Simulation summary

r²SCAN shifted to the HSE06 gap predicts that the sodium americium tungsten oxide NaAmW2O8 (I-4) has an index of refraction at 589 nm for light polarized perpendicular to the c-axis of 1.99 and a refractive index along the c axis at 589 nm of 1.95.
r²SCAN+rVV10 shifted to the HSE06 gap predicts that C13H11ClN2O7 (P-1) has a refractive index n at 25° from [100] (λ = 589 nm) of 1.63, a refractive index at 589 nm for light polarized at 37° to b of 1.82 and a n at 589 nm along the indicatrix axis 4° from the crystallographic c axis of 1.93.
r²SCAN+rVV10 shifted to the HSE06 gap gives Cs2YbBrCl3 (I4mm) an index of refraction at 589 nm for light polarized perpendicular to the c-axis of 1.70 and a refractive index along the c axis at 589 nm of 1.68.
r²SCAN shifted to the HSE06 gap gives the lithium magnesium plutonium oxide Li3Mg2PuO6 (C2/m) a n at 589 nm along the indicatrix axis 29° from the crystallographic c axis of 1.86, a refractive index along the b axis at 589 nm of 1.94 and a refractive index n at 11° from [100] (λ = 589 nm) of 1.98.